[MACE-MPA-0 (machine-learned potential)] NbZrSiN (space group R3m): unit cell volume (hexagonal axes, Z = 3) = 178.1 Å³
[MACE-MPA-0 (machine-learned potential)] tantalum vanadium carbide TaV3C4 (space group P-6m2): cell volume V (8 atoms) = 91.43 Å³, volume per atom = 11.43 Å³
[HSE06 hybrid DFT] barium tantalum oxide BaTaO3 (space group P4/mmm): unit cell volume (5 atoms) = 67.97 Å³
[HSE06 hybrid DFT] CoPtAg2Al4 (space group P4mm): conventional cell volume = 118.1 Å³, number of atoms in the cell = 8, volume per atom = 14.77 Å³
[r2SCAN+rVV10] indium iodide InI7 (space group P-1): volume of the conventional unit cell = 657.4 Å³, number of formula units Z = 2
[DFT (PBEsol)] Ca-Pd-Sn compound CaPd2Sn (space group P4/mmm): unit cell volume = 74.39 Å³, number of formula units Z = 1, volume per atom = 18.60 Å³
[DFT (PBEsol)] Hf2ZrSnO8 (space group C2/m): conventional cell volume (24 atoms) = 257.8 Å³, volume per atom = 10.74 Å³
[r2SCAN meta-GGA] strontium lanthanum copper oxide SrLaCu2O6 (space group Fm-3m): unit cell volume = 447.6 Å³, number of formula units Z = 4
[HSE06+D3] barium strontium titanium oxide Ba9SrTi10O30 (space group P4): cell volume = 614.5 Å³, number of formula units Z = 1
[r2SCAN meta-GGA] Ta-Ru-Ag compound Ta4Ru5Ag (space group C2/m): volume of the unit cell = 313.9 Å³, number of formula units Z = 2
[r2SCAN+rVV10] indium tin selenide In2SnSe4 (space group P-42m): unit cell volume = 226.8 Å³, number of formula units Z = 1
[r2SCAN meta-GGA] Pd8Sb2Te (space group C2/m): volume of the conventional unit cell (Z = 2) = 376.6 Å³, volume per atom = 17.12 Å³
[r2SCAN+D3(BJ)] hafnium zirconium selenide HfZr2Se6 (space group P-31c): unit cell volume = 456.7 Å³, number of formula units Z = 2
[r2SCAN meta-GGA] Mn-Zn-Al compound Mn8Zn5Al3 (space group Pm-3m): unit cell volume (16 atoms) = 227.7 Å³
[DFT (PBE)] Ni2Li3SbO6 (space group C2/m): volume of the conventional unit cell = 231.6 Å³, number of atoms in the cell = 24
[SevenNet-0 (machine-learned potential)] Al2GaBSb4 (space group P3m1): volume of the conventional unit cell = 214.1 Å³, number of formula units Z = 1
[HSE06 hybrid DFT] MnLaSbO6 (space group P312): volume of the unit cell = 118.0 Å³, number of atoms in the cell = 9
[DFT (PBE)] Nb2MnRu5C2 (space group P4/mbm): unit cell volume (Z = 2) = 256.8 Å³
[SG4] Zr4SbC2As (space group P-6m2): cell volume (Z = 1) = 133.5 Å³
[SevenNet-0 (machine-learned potential)] Ba3Pb3Sr2Ta4O18 (space group P-6): cell volume V (Z = 1) = 505.1 Å³, volume per atom = 16.84 Å³
[r2SCAN meta-GGA] Ag-Ga compound Ag8Ga (space group I4/mmm): unit cell volume (Z = 2) = 308.0 Å³, volume per atom = 17.11 Å³
[r2SCAN+rVV10] Pb5HgS3Te3 (space group P3m1): cell volume V (Z = 1) = 349.6 Å³
[r2SCAN meta-GGA] WCa2TeO8 (space group I-4): unit cell volume = 313.4 Å³, number of formula units Z = 2
[DFT (PBEsol)] Mg7S3Te4 (space group Imm2): cell volume V (Z = 2) = 787.2 Å³
[EAM (force field)] W-Mo compound WMo6 (space group R-3): unit cell volume (hexagonal axes) = 329.6 Å³, number of formula units Z = 3
[MACE-MPA-0 (machine-learned potential)] anti-K2NiF4-type Ba4Sb2O: cell volume = 520.5 Å³, number of formula units Z = 2, volume per atom = 37.18 Å³
[DFT (PBEsol)] AlB4As5 (space group R3m): unit cell volume (hexagonal axes, 30 atoms) = 454.7 Å³, volume per atom = 15.16 Å³
[DFT (PBEsol)] sodium gold vanadium telluride NaAu3VTe4 (space group P-43m): unit cell volume = 264.9 Å³, number of atoms in the cell = 9
[r2SCAN meta-GGA] Li2CdF4 (space group P21/c): cell volume V (Z = 2) = 179.6 Å³, volume per atom = 12.83 Å³
[DFT-LDA] cadmium magnesium telluride CdMg5Te6 (space group C2): unit cell volume (24 atoms) = 617.0 Å³
[LAK] gold nickel selenide AuNiSe2 (space group Amm2): cell volume V = 547.3 Å³, number of formula units Z = 6, volume per atom = 22.80 Å³
[optB86b-vdW] C14 Os2Sc: unit-cell volume (Z = 4) = 198.1 Å³